compound & space group & theory & separation of the n-type and p-type Fermi-level pinning energies [eV] \\
\hline
LiMg2Al9Sb8Te4 & I222 & derived from HSE06, and from the study of doping limits (r2SCAN+rVV10, against HSE06's band edges) & 0.34 \\
chalcopyrite SnMgP$_2$ & - & derived from HSE06, and from the study of doping limits (r2SCAN+rVV10, against HSE06's band edges) & 1.25 \\
Al$_2$Na$_2$Si$_2$Te$_2$Se$_5$S & P1 & derived from HSE06, and from the study of doping limits (r2SCAN+rVV10, against HSE06's band edges) & 0.68 \\
PtSiSb & Pbca & derived from HSE06, and from the study of doping limits (r2SCAN, against HSE06's band edges) & 1.45 \\